First-principles data

formula  space group  theory  result
SrIrSn2  Cmcm  r2SCAN  energy above hull 0.0 meV/atom; cohesive energy 4.47 eV/atom; states at Fermi level 0.43 per eV per atom; unenhanced Sommerfeld coefficient 4.08 mJ/(mol K²); density 8.82 g/cm³; formation energy with spin-orbit coupling -0.598 eV/atom
Heusler Co₂MnSb  Fm3̄m  r2SCAN  energy above hull 0.0 meV/atom; cohesive energy 3.97 eV/atom; states at Fermi level 0.20 per eV per atom; unenhanced Sommerfeld coefficient 1.84 mJ/(mol K²); density 9.18 g/cm³; formation energy with spin-orbit coupling -0.161 eV/atom
Rb₂InAt₆O₁₈  R3̄  r2SCAN  energy above hull 64 meV/atom; states at Fermi level 0.35 per eV per atom; unenhanced Sommerfeld coefficient 22.1 mJ/(mol K²); density 7.15 g/cm³; formation energy with spin-orbit coupling -0.548 eV/atom
LaYMg  C2/m  r2SCAN  energy above hull 58 meV/atom; cohesive energy 3.28 eV/atom; states at Fermi level 0.84 per eV per atom; unenhanced Sommerfeld coefficient 5.97 mJ/(mol K²); density 4.41 g/cm³
V₃FeRu₄  R3̄m  r2SCAN  energy above hull 0.0 meV/atom; cohesive energy 5.76 eV/atom; states at Fermi level 0.75 per eV per atom; unenhanced Sommerfeld coefficient 14.16 mJ/(mol K²); density 9.56 g/cm³
V₃W₃B₈  Pmm2  r2SCAN  energy above hull 22 meV/atom; cohesive energy 6.87 eV/atom; states at Fermi level 0.32 per eV per atom; unenhanced Sommerfeld coefficient 10.6 mJ/(mol K²); density 10.33 g/cm³; formation energy with spin-orbit coupling -0.612 eV/atom
Y6PdCu5  Cmmm  r2SCAN  energy above hull 26 meV/atom; cohesive energy 4.36 eV/atom; states at Fermi level 0.58 per eV per atom; unenhanced Sommerfeld coefficient 16.4 mJ/(mol K²); density 6.34 g/cm³
YRhAgAu  Pmmm  r2SCAN  energy above hull 58 meV/atom; cohesive energy 4.54 eV/atom; states at Fermi level 0.11 per eV per atom; unenhanced Sommerfeld coefficient 1.04 mJ/(mol K²); density 11.36 g/cm³; formation energy with spin-orbit coupling -0.586 eV/atom
Sr₂Au₄Sn₃Bi  P4̄m2  r2SCAN  energy above hull 14 meV/atom; cohesive energy 3.49 eV/atom; states at Fermi level 0.38 per eV per atom; unenhanced Sommerfeld coefficient 9.1 mJ/(mol K²); density 9.78 g/cm³; formation energy with spin-orbit coupling -0.558 eV/atom
FeNi₄Al  C2/m  r2SCAN  energy above hull 86 meV/atom; cohesive energy 4.71 eV/atom; states at Fermi level 0.63 per eV per atom; unenhanced Sommerfeld coefficient 8.88 mJ/(mol K²); density 7.89 g/cm³
MnGeO  Pmn21  r2SCAN  energy above hull 278 meV/atom; cohesive energy 4.31 eV/atom; states at Fermi level 0.19 per eV per atom; unenhanced Sommerfeld coefficient 1.38 mJ/(mol K²); density 5.74 g/cm³
PtNb8S20  C2/m  r2SCAN+rVV10  energy above hull 0.0 meV/atom; cohesive energy 5.30 eV/atom; states at Fermi level 0.26 per eV per atom; unenhanced Sommerfeld coefficient 17.4 mJ/(mol K²); density 4.56 g/cm³; formation energy with spin-orbit coupling -1.094 eV/atom
MoPd₂  Immm  r2SCAN  energy above hull 0.0 meV/atom; cohesive energy 4.69 eV/atom; states at Fermi level 0.67 per eV per atom; unenhanced Sommerfeld coefficient 4.74 mJ/(mol K²); density 11.55 g/cm³
Ti₈CoNi₃  P4/mmm  r2SCAN  energy above hull 4 meV/atom; cohesive energy 4.95 eV/atom; states at Fermi level 0.69 per eV per atom; unenhanced Sommerfeld coefficient 19.7 mJ/(mol K²); density 5.93 g/cm³
In3Sn3Se8  R-3m  r2SCAN+rVV10  energy above hull 108 meV/atom; cohesive energy 3.33 eV/atom; states at Fermi level 0.48 per eV per atom; unenhanced Sommerfeld coefficient 16.0 mJ/(mol K²); density 5.56 g/cm³; formation energy with spin-orbit coupling -0.466 eV/atom
AgGa2  P-3m1  r2SCAN  energy above hull 53 meV/atom; cohesive energy 2.80 eV/atom; states at Fermi level 0.26 per eV per atom; unenhanced Sommerfeld coefficient 1.80 mJ/(mol K²); density 7.97 g/cm³